First-principles data

compound, symmetry, theory, average atomic basin volume of strontium from Bader analysis [Å³], average atomic basin volume of oxygen from Bader analysis [Å³], average atomic basin volume of nitrogen from Bader analysis [Å³], average atomic basin volume of fluorine from Bader analysis [Å³]
Sr6ON2F3, C2/m, r2SCAN, 19.6, 17.9, 21.5, 16.5